Simulation summary

Q: What does r²SCAN and r²SCAN+rVV10 give for hexagonal ZrS₂ [P6₃mc]?
A: The high-frequency dielectric constant is 7.86, the ionic dielectric constant ε_ion is 22.1, the refraction index is 2.80, the birefringence δ is 0.892, the R (below Eg) is 0.225 and the electronic polarisability is 11.5 Å³ per formula unit.
In the lab, ZrS2 (P-3m1) shows an electronic permittivity of 9.23 (in the basal plane, infrared reflectivity) and a refractive index of 1.74 (at 589 nm, least principal value).

Task: estimate the r²SCAN+rVV10 result for LiAgSn2Cl6 [R3].
Answer: NN Li–Cl separation 2.50 Å, NN Ag–Cl separation 2.60 Å and NN Sn–Cl separation 2.64 Å